## PtPd3GeSi3 [Pm]
MACE-MPA-0 (machine-learned potential) results
volume of the conventional unit cell: 121.9 Å³
number of formula units Z: 1

## Co2NiAl6 [P-3m1]
vdW-DF-cx results
volume of the conventional unit cell (9 atoms): 136.1 Å³
volume per atom: 15.12 Å³

## BaIn3Ge [I4mm]
r2SCAN results
volume of the conventional unit cell: 287.0 Å³
number of atoms in the cell: 10

## PbF3 [Fm-3m]
WC results
volume of the conventional unit cell (Z = 8): 714.0 Å³
volume per atom: 22.31 Å³

## Al2GaP2As [Imm2]
PBEsol results
volume of the conventional unit cell (Z = 2): 253.8 Å³

## SrCaAu2Al2 [P-3m1]
BEEF-vdW results
volume of the conventional unit cell: 146.5 Å³
number of formula units Z: 1

## La2TiPd4Sb3 [P-4m2]
r2SCAN results
volume of the conventional unit cell: 221.5 Å³
number of formula units Z: 1

## VCo [Pm-3m]
r2SCAN results
volume of the conventional unit cell: 24.10 Å³
number of formula units Z: 1
volume per atom: 12.05 Å³

## Li2URh2 [I4/mmm]
r2SCAN results
volume of the conventional unit cell: 165.5 Å³
number of atoms in the cell: 10

## Cd5S2Se3 [R-3m]
HSE06 results
volume of the conventional unit cell (hexagonal axes): 656.3 Å³
number of formula units Z: 3

## MgAl5 [P-6m2]
MACE-MPA-0 (machine-learned potential) results
volume of the conventional unit cell (6 atoms): 104.6 Å³

## Ge7Si5 [R3]
r2SCAN results
volume of the conventional unit cell (hexagonal axes): 775.9 Å³
number of formula units Z: 3

## Cd3HgTe4 [Pmm2]
r2SCAN results
volume of the conventional unit cell: 282.7 Å³
number of atoms in the cell: 8

## ScW2N5 [C2/c]
r2SCAN results
volume of the conventional unit cell (32 atoms): 381.4 Å³

## Y2Mn2FeCoGe4 [C222]
HSE06 results
volume of the conventional unit cell (Z = 2): 356.7 Å³

## Ag4TeSe2S3 [C2/m]
WC results
volume of the conventional unit cell (20 atoms): 390.2 Å³